[HSE06 + SOC] tetragonal ordered CuGa0.5Al0.5Te2 in I-42m, #121: undoped Seebeck coefficient with scattering by density of states (600 K) = -508 μV/K, undoped Seebeck coefficient with scattering by density of states (900 K) = -367 μV/K
[r²SCAN] trigonal Ba3SrPt2O9 in P-3m1, #164: Curie temperature = 213 K, mean field temperature = 337 K, Curie Weiss temperature = 337 K, magnon bandwidth = 384 meV
[HSE06 + SOC] triclinic BaAu2SnSe3S in P1, #1, electron carriers: Seebeck coefficient at 300 K (doping 1e+18 per cm³) = -386 μV/K, Seebeck coefficient at 300 K (doping 1e+19 per cm³) = -203 μV/K, Seebeck coefficient at 300 K (doping 1e+20 per cm³) = -89 μV/K, Seebeck coefficient at 300 K (doping 1e+21 per cm³) = -53 μV/K
[HSE06+D3(BJ)] C2MgN2S2 in P21/c: lowest optical phonon at the zone centre (negative if imaginary) = 10.30 cm⁻¹
[revTPSS] orthorhombic Fr2CuAgO4 in Amm2, #38, uniaxial [100] strain of +3%: theoretical band gap = 1.15 eV
[r²SCAN] Sc2Pd4Zn3 in C2/m: interband ε2 (0.5 eV) = 69, interband ε2 (0.75 eV) = 52, interband ε2 (1 eV) = 36, interband ε2 (1.25 eV) = 31, interband ε2 (1.5 eV) = 28, interband ε2 (2 eV) = 16
[r²SCAN] orthorhombic Ni3RhSi2 in Pmc21, #26: mean Bader basin volume (Ni) = 11.2 Å³, mean Bader basin volume (Rh) = 15.2 Å³, mean Bader basin volume (Si) = 10.0 Å³
[r²SCAN] orthorhombic Hf3AlO in Cmcm, #63: shear modulus = 87.7 GPa, Young's modulus = 222 GPa, Poisson ratio = 0.27, density = 11.7 g/cm³, hydrostatic bulk modulus = 159 GPa, universal anisotropy index = 0.69
[r2SCAN+rVV10] tetragonal Y4SbTe7 in P-4m2, #115: reflectance (450 nm) = 37 %, reflectance (550 nm) = 29 %, reflectance (633 nm) = 29 %, reflectance (650 nm) = 31 %
[r2SCAN with HSE06 band edges] cubic KSrCoH6 in F-43m, #216, lanthanum substituting for strontium (remark: further charges may be stable): unpaired electrons (charge +1) = 0.00, unpaired electrons (charge 0) = 1
[G0W0 from r2SCAN] monoclinic ZrTiMoO7 in P21/c, #14: theoretical band gap by G0W0 = 4.28 eV
[r2SCAN with HSE06 band edges] cubic HgRh2Se4 in Fd-3m, #227, vacancy on the mercury sublattice (remark: further charges may be stable): unpaired electrons (charge -1) = 1, unpaired electrons (charge -2) = 0.00